Computed values

[HSE] AuAlS2 in I-42d: unit-cell volume = 334.2 Å³, number of formula units Z = 4
[r²SCAN] α-cesium fluorosulfite: unit-cell volume (20 atoms) = 421.8 Å³
[PBE0] calcium gallate in Pna21: unit-cell volume (Z = 8) = 736.4 Å³
[HSE] V2AuC in R3m: unit-cell volume (hexagonal axes, Z = 3) = 146.7 Å³
[GGA-PBE] BaSrZrSnO6 in F-43m: unit-cell volume = 590.5 Å³, number of atoms in the cell = 40
[GGA-PBEsol] ScVMnCo in P4mm: unit-cell volume = 51.77 Å³, number of formula units Z = 1, volume per atom = 12.94 Å³
[r2SCAN+rVV10] C18H28CuF2N4O6 in P-1: unit-cell volume (Z = 1) = 528.0 Å³, volume per atom = 8.950 Å³
[r2SCAN+D4] carbon dioxide phase III: unit-cell volume (Z = 4) = 167.9 Å³, volume per atom = 13.99 Å³
[GGA-PBE] AlBP2 in P3m1: unit-cell volume (4 atoms) = 64.61 Å³
[r2SCAN+U] Sr2Fe2O5 in I-42m: unit-cell volume = 250.6 Å³, number of formula units Z = 2, volume per atom = 13.92 Å³
[HSE] LiMg3Ge8 in R-3m: unit-cell volume (hexagonal axes, Z = 3) = 739.2 Å³, volume per atom = 20.53 Å³
[HSE] ordered CaCu2Se0.5S1.5 in Cm: unit-cell volume (20 atoms) = 361.6 Å³, volume per atom = 18.08 Å³
[r²SCAN] SrPd2As3P in Imm2: unit-cell volume = 310.5 Å³, number of formula units Z = 2
[GGA-PBEsol] ordered ZnS0.5Se0.5 in I-42d: unit-cell volume = 332.1 Å³, number of atoms in the cell = 16
[r²SCAN] strontium zirconium selenide in Pnma: unit-cell volume = 525.0 Å³, number of formula units Z = 4
[PET-OMat-S (machine-learned potential)] Mg3ZnO4 in P-6m2: unit-cell volume = 92.00 Å³, number of formula units Z = 1, volume per atom = 11.50 Å³
[r2SCAN+rVV10] LaNi2As2 in Fmmm: unit-cell volume (20 atoms) = 340.9 Å³, volume per atom = 17.04 Å³
[r2SCAN+U] Cu3TiF8 in C222: unit-cell volume (Z = 2) = 331.0 Å³
[r2SCAN+rVV10] La7Te8 in Cmcm: unit-cell volume = 2096 Å³, number of formula units Z = 4, volume per atom = 34.94 Å³
[GGA-PBEsol] SrEuPt2Ge6 in Amm2: unit-cell volume (20 atoms) = 398.8 Å³
[GGA-PBEsol] ordered Ag2Al0.5Ga0.5BS4 in C2 (remark: doubtful: it relaxed to a cell whose proportions differ from the given one's by over 8%): unit-cell volume = 581.5 Å³, number of atoms in the cell = 32
[r²SCAN] LaSnBi in Cmcm: unit-cell volume (12 atoms) = 379.6 Å³
[DFT-LDA] Y2Sc2Ge2N in I4/mmm: unit-cell volume (14 atoms) = 264.1 Å³
[r²SCAN] ZnGa4Al4 in I4/mmm: unit-cell volume (Z = 2) = 296.3 Å³
[PET-OMat-S (machine-learned potential)] PbSnS3 in R3m: unit-cell volume (hexagonal axes) = 412.5 Å³, number of atoms in the cell = 15, volume per atom = 27.50 Å³
[optB86b-vdW] Hf3Se2 in I4/mmm: unit-cell volume (10 atoms) = 209.3 Å³
[GGA-PBE] CdZn3O4 in P3m1: unit-cell volume (8 atoms) = 107.8 Å³
[r2SCAN+rVV10] lithium carbonate in C2: unit-cell volume = 350.6 Å³, number of atoms in the cell = 36, volume per atom = 9.740 Å³
[GGA-PBEsol] Ga4PNSb2 in Pmm2: unit-cell volume = 170.4 Å³, number of atoms in the cell = 8
[GGA-PBEsol] Mg2CdAsP in Pmm2: unit-cell volume = 305.2 Å³, number of atoms in the cell = 15
[DFT-LDA] MoPt3 in Pmmn: unit-cell volume = 118.2 Å³, number of atoms in the cell = 8
[GGA-PBEsol] HgMg4Se2Te3 in R3m: unit-cell volume (hexagonal axes) = 920.7 Å³, number of formula units Z = 3, volume per atom = 30.69 Å³